| Crystal | Space group | System | Method | Remark | Result |
|---|---|---|---|---|---|
| CaMgN12 | F222 | - | PET-OMAD-S (machine-learned potential) | - | volume per atom 12 Å³ per atom |
| PtB(0001) | R-3m | Pt termination above B | r2SCAN meta-GGA | - | workfunction 4.7 eV |
| m-ZrO2 | - | (Ge_Zr–Va_Zr) defect complex | HSE06 hybrid DFT | the host may rearrange around Ge_Zr–v_Zr(-2); the host may rearrange around v_Zr(-2); v_Zr can rearrange into a lower defect | complex binding energy (Ge_Zr[0] + Va_Zr[-2] → (Ge_Zr-Va_Zr)[-2], energy released on pairing) 0.97 eV |
| Sr4PdO6 | R-3c | Pd 3d5/2 core level | HSE06 hybrid DFT | - | VBM-referenced binding energy (BE) 335.68 eV |